crystal & symmetry & functional & electrons per atom (filled shells, Ta 5d) & band centre from the Fermi level (filled shells, Ta 5d) [eV] & electrons per atom (filled shells, Mn 3d) & band centre from the Fermi level (filled shells, Mn 3d) [eV] & electrons per atom (filled shells, Fe 3d) & band centre from the Fermi level (filled shells, Fe 3d) [eV] \\
\hline
Fe₄MnTa & F-43m & r2SCAN & 4.1 & -2.60 & 5.6 & -2.39 & 6.8 & -2.51 \\